Calculated properties

According to r2SCAN meta-GGA, Sr2AsCl (R-3m) (+3% biaxial strain in the (0001) plane) (remark: without LO-TO splitting) has a highest optical phonon frequency at Γ of 156 1/cm. At the r²SCAN+rVV10 level, tetragonal tristrontium silicate (101) on rhombohedral bismuth selenide (0001) shows an ideal work of separation of 0.73 J/m², a shortest nearest-neighbor distance across the interface of 2.05 angstrom and an interfacial dipole of -1.33 eV. At the r²SCAN with HSE06 band edges level, the N self-interstitial in LiSi2N3 (Cmc21) shows a zero-phonon energy for electron capture at a centre of charge 0 of 3.65 eV, a lattice relaxation energy for electron capture by the 0 charge state of 1.10 eV, an average phonon energy for electron capture in charge state 0 of 94 meV, a lower limit of the Huang-Rhys parameter for electron capture at q = 0 of 11.6, a classical barrier for electron capture by multiphonon emission at a center of charge 0 of 1.49 eV and an emission peak energy for radiative electron capture in charge state 0 of 2.56 eV. According to r2SCAN meta-GGA, Ni26Bi15S16 (Pm) has a ρ_calc of 8.39 g/cm^3, an energy relative to competing phases of 31 meV atom⁻¹, a cohesion energy of 3.83 eV/atom and a N(EF) of 0.33 per eV per atom. At the HSE06 hybrid DFT level, CuF2 (C2/m) shows a calculated band gap of 3.99 eV. At the DFT-LDA level, Cd2SnS2Se (P3m1) shows a lowest Γ-point phonon frequency excluding acoustic modes (imaginary reported as negative) of 72.14 1/cm. According to r2SCAN meta-GGA, La2MgAu4Ga3 (P-4m2) has a 5d-projected electron count per La site in the occupied bands of 2.1, an occupied La 5d band center relative to the Fermi level of -2.31 eV, a 4f-projected electron count per La site in the occupied bands of 0.2, an occupied La 4f band center relative to the Fermi level of -1.86 eV, a 5d-projected electron count per Au site in the occupied bands of 9.6 and an occupied Au 5d band center relative to the Fermi level of -5.07 eV. According to r2SCAN meta-GGA, NaCe2N3 (Immm) has a distance to the convex hull of 0.0 meV atom⁻¹, a cohesion energy of 5.21 eV/atom and a ρ_calc of 6.12 g/cm^3. According to r²SCAN+rVV10, AgCuGeTe3 (P21/m) has a K0 of 49 GPa. According to r²SCAN, from the optical spectrum, Sr2LaO3 (P-3m1) has a Drude plasma frequency of 2.28 eV. According to r²SCAN+rVV10 shifted to the HSE06 gap, NbHS2 (R3m) has a refractive index for 589 nm light polarised normal to the c axis of 3.61 and a refractive index nc at 589 nm of 3.08. According to r²SCAN+rVV10, C12H23N2P (Cmc21) has a zz component of the P electric-field-gradient tensor in its principal axis system of -14.9 ×10²¹ V/m² and a ηQ(P) of 0.68. According to SevenNet-0 (machine-learned potential), Sr2InO3F (P4/nmm) has a lowest Γ-point phonon frequency excluding acoustic modes (imaginary reported as negative) of -70.23 1/cm. According to r2SCAN meta-GGA, V4Cr2Ga3C3 (C2/c) has a plasma frequency of 1.41 eV, a √⟨v_F²⟩ of 1.37 ×10⁵ m/s, a λ × ρ0 of 39.1 ×10⁻¹⁶ Ω m², a min. plasma freq. of 1.02 eV, an ωp,max of 1.59 eV and a ρ × λ (best axis) of 32.5 ×10⁻¹⁶ Ω m². According to r²SCAN+rVV10, CH6N2OS (P21/c) has a mean Bader atomic volume of carbon of 6.6 Å³, a mean Bader atomic volume of hydrogen of 2.7 Å³, a mean Bader atomic volume of oxygen of 18.3 Å³, a mean Bader atomic volume of nitrogen of 16.1 Å³ and a mean Bader atomic volume of sulfur of 28.9 Å³. According to HSE06 hybrid DFT, HgSiSe (P3m1) (at 1 GPa) has a calculated band gap of 0.00 eV. At the r2SCAN meta-GGA level, La2Zn2Ge3 (Cmcm) shows an absorptive part of the interband relative permittivity at 3 eV of 18 and an absorptive part of the interband relative permittivity at 5 eV of 7.9. According to r²SCAN+rVV10, a-Ag0.23Si0.26Se0.51 (remark: a learned potential made the glass) has a volumetric mass density of 4.903 g/cm^3, an E of 31.337 GPa, a CN_avg of 3.747, an average bond length of 2.526 angstrom and a formation energy per atom (E_form) of -0.235 eV/atom. At the r²SCAN with HSE06 band edges level, the Zr self-interstitial in ZrSi2O6 (C2/c) shows a (4+/3+) transition level above the valence band of 2.77 eV, a (4+/3+) transition level below the conduction band of 4.01 eV, a (3+/2+) triple donor level above the valence band of 3.87 eV, a (3+/2+) triple donor level below the conduction band of 2.92 eV, a (2+/+) double donor level above the valence band of 4.74 eV and a (2+/+) double donor level below the conduction band of 2.04 eV. According to r2SCAN meta-GGA, Y2PtN2 (I4/mmm) has an atomic volume of 15.0 Å³/atom. At the HSE06 hybrid DFT level, RaSrZrSnO6 (F-43m) shows a calculated band gap of 5.79 eV. According to HSE06 hybrid DFT, HgCdTeSe (R3m) has an electronic dielectric constant of 8.96, a refractive index of 2.99, a double refraction of 0.155, a below-bandgap Fresnel reflectance of 0.249 and an electronic polarizability of 21.9 Å³ per formula unit. According to r2SCAN meta-GGA, Y6AgS4 (C2/m) (elements: metals) (remark: another defect is cheaper) has a lowest antisite pair formation energy of 4.52 eV. At the HSE06 hybrid DFT level, Li2CaAg2P2 (R-3m) (-1.6% biaxial strain in the (10-10) plane) shows a calculated band gap of 0.00 eV. According to r²SCAN+U, BaLaCoTaO6 (Cm) has a zz component of the Ta electric-field-gradient tensor in its principal axis system of -3.51 ×10²¹ V/m², a ηQ(Ta) of 0.40, an absolute value of eQV_zz/h at the tantalum nucleus of 269 MHz and a maximum tantalum nuclear quadrupole resonance (NQR) frequency of 56.7 MHz. At the r²SCAN+rVV10 level, chalcopyrite MgSnSb2 shows an effective mass of holes in the a–b plane of 0.42 mₑ and a hole effective mass along c of 0.34 mₑ. At the r²SCAN+rVV10 level, orthorhombic cobalt digermanide (201) on rhombohedral Ba3As2O8(01-12) (remark: this method failed a lab check: work of separation) shows an ideal work of separation of 0.60 J/m². According to r2SCAN meta-GGA, ZrTi2GaC (P4/mmm) has a magnetic moment on the zirconium atom of 0.08 Bohr magnetons, a magnetic moment on the titanium atom of 0.26 Bohr magnetons, a magnetic moment on the gallium atom of -0.04 Bohr magnetons and a magnetic moment on the carbon atom of -0.04 Bohr magnetons. According to r²SCAN+rVV10, C12H14CoLiN10O2 (C2/c) has an electron effective mass mn* (density of states) of 14 mₑ, a conduction band effective density of states Nc at 300 K of 1.3e+21 per cm³, an energy difference between the first and second conduction bands of 0.00 eV, an effective mass (holes) of 9.4 mₑ, an effective hole mass for density of states calculations of 6.1 mₑ and a valence band effective density of states Nv at 300 K of 3.7e+20 per cm³. At the r2SCAN meta-GGA level, Sc3CuSi2 (Pnma) shows a zz component of the Cu electric-field-gradient tensor in its principal axis system of 3.57 ×10²¹ V/m², a ηQ(Cu) of 0.24, an absolute value of eQV_zz/h at the copper nucleus of 19.0 MHz and a maximum copper nuclear quadrupole resonance (NQR) frequency of 9.60 MHz. According to r²SCAN+U, Ba3NiIr2O9 (P63/mmc) has a net magnetic moment μ of 0.40 μ_B/atom. At the r2SCAN meta-GGA level, Zr25Pd3Ge12 (P63/mcm) shows a ρ_calc of 7.23 g/cm^3, an energy relative to competing phases of 47 meV atom⁻¹, a cohesion energy of 5.80 eV/atom and a N(EF) of 0.73 per eV per atom.